{"compound": "Na3RhCl6", "space_group": "P-31c", "method": "r2SCAN", "total magnetic moment per formula unit [μB]": 0.00}
{"compound": "iron platinum (FePt)", "space_group": "C2/m", "method": "PBEsol+SOC", "total magnetic moment per formula unit [μB]": 3.15}
{"compound": "KMg₄P₃", "space_group": "R-3m", "method": "LAK", "total magnetic moment per formula unit [μB]": 0.00}
{"compound": "RuWO₄", "space_group": "P2₁2₁2", "method": "r²SCAN+U", "total magnetic moment per formula unit [μB]": 0.00}